| Crystal | Space group | Case | Functional | Remark | Result |
|---|---|---|---|---|---|
| hafnium copper indium nitride (Hf4CuInN2) | P-6m2 | - | r2SCAN | - | reflectivity at 450 nm 50 %; reflectivity at 550 nm 47 %; reflectivity at 633 nm 54 %; reflectivity at 650 nm 55 % |
| Tl2Se5 | C2/m | (110) surface, 12.3 Å film | HSE06 | - | surface ionization potential (IP) 4.52 eV |
| ordered ZnTe0.5Se0.5 | I-42d | interstitial Se | HSE06 | - | transition level (0/+2) above E_v 0.24 eV; transition level (0/+2) below E_c 2.04 eV |
| La2Mo2O7 | I41/a | - | HSE06 | - | maximum magnitude of the atomic-sphere moment μ(Mo) 1.15 μB |
| tin triphosphide (SnP3) | R-3m | - | r2SCAN | - | pressure coefficient of the highest-frequency mode -0.2 cm-1/GPa; mode Grüneisen parameter of the highest-frequency phonon -0.02; minimum mode Grüneisen parameter for frequencies at or above 50 cm-1 -0.4; bulk modulus 45 GPa |
| magnesium cadmium mercury selenide (MgCdHg2Se4) | I-42m | +1% (110) biaxial strain | SevenNet-0 (machine-learned potential) | - | mean atomic volume 30.0 Å³/atom |
| potassium lutetium selenide (KLuSe2) | R-3m | - | r2SCAN+rVV10 | - | occupied Se 4p band center relative to the valence band maximum -1.79 eV |
| amorphous Hf74Lu18Ti8 oxide | - | - | r2SCAN | a learned potential made the glass | low-frequency dielectric constant 22.016 |
| CaMn4In8 | I4/mmm | - | r2SCAN | - | mean atoms-in-molecules (AIM) charge on Ca 1.36 e; mean atoms-in-molecules (AIM) charge on Mn 0.29 e; mean atoms-in-molecules (AIM) charge on In -0.31 e |
| MgTaCu2 | Pmmm | - | HSE06 | - | frequency of the lowest Γ-point optical mode (negative values denote imaginary frequencies) 136.5 cm^-1 |
| GePb5C2 | P3m1 | - | PBEsol | - | average DOS within approximately ±0.2 eV of the Fermi level 0.320 states/eV per atom |
| titanium niobium indium carbide (Ti2Nb4In3C3) | C2/c | - | r2SCAN | - | formation energy per atom -0.63 eV per atom |
| silver mercury indium selenide (AgHg2InSe4) | I-42m | (110)-oriented surface, terminated by a half layer of Hg2Se2, with AgInSe2 beneath | r2SCAN+rVV10 | - | surface energy σ 0.41 J/m² |
| TiTaMo | P3m1 | (11-20) surface | r2SCAN | - | vacuum work function 4.60 eV |
| cobalt chromium fluoride (CoCrF6) | P-1 | 600 K | r2SCAN+U | - | κ_L 4.8 W/(m·K); lattice contribution to thermal conductivity in the isotopically pure limit 4.8 W/(m·K); phonon thermal conductivity κ_ph in grains of size 100 nm 4.2 W/(m·K); phonon thermal diffusivity D_ph 1.4 mm²/s; ρc_v 3.38 MJ/(m³ K); heat-capacity-weighted anharmonic linewidth (% of frequency) 4.7 |
| titanium vanadium platinum nitride (TiV2PtN) | P4/mmm | - | r2SCAN | - | average volume of titanium atoms by Bader partitioning 9.0 Å^3; average volume of vanadium atoms by Bader partitioning 9.9 Å^3; average volume of platinum atoms by Bader partitioning 24.9 Å^3; average volume of nitrogen atoms by Bader partitioning 9.9 Å^3 |
| CsRb2YNb2O8 | P-3m1 | - | r2SCAN | - | bulk modulus K 44 GPa |
| Zr3Au2Al4 intermetallic | C2/m | - | r2SCAN | - | bulk resistivity times mean free path along the axis where the product is largest 25.7 ×10⁻¹⁶ Ω m² |
| sodium zinc sulfide (Na2ZnS2) | Ibam | - | r2SCAN | - | formation energy per atom -1.18 eV per atom |
| rubidium cobalt manganese chloride (RbCoMnCl6) | P1 | - | HSE06 | - | calculated direct gap E_g^dir 1.81 eV |
| barium ruthenium gold nitride (Ba2RuAuN) | P4/mmm | - | HSE06 | - | calculated electronic band gap 0.00 eV |
| cesium calcium zinc arsenide (Cs2CaZnAs2) | P-4m2 | - | HSE06 | - | max. Γ phonon freq. (computed cell) 248.6 cm^-1 |
| hcp elemental erbium | - | - | r2SCAN | - | Er 5d partial density of states at the Fermi level per eV per Er atom 0.76 |
| MgNiPtGa intermetallic | I-4m2 | - | r2SCAN | - | bulk resistivity times mean free path along the axis where the product is largest 17.4 ×10⁻¹⁶ Ω m² |